First-principles data

Compound & Space group & Theory & Enthalpy of formation [eV per atom] \\
\hline
RuPd & P-3m1, trigonal & r²SCAN & 0.1 \\
CaSbS2F & P4/nmm & optB86b-vdW & -1.8 \\